DFT results

With LDA, we obtain for Eu2W3O12 in C2/c a formation energy of -2.7 eV per atom.